DFT results

| Compound | Symmetry | Functional | Remark | Result |
|---|---|---|---|---|
| Ni4AgCoSn2 | R3m, No. 160 | DFT-PBEsol | another spin order may be lower | total magnetic moment 0.90 μB/formula unit |
| ZrTaTe6 | Pm, No. 6 | r2SCAN+rVV10 | - | magnetic moment per formula unit 0.00 μB |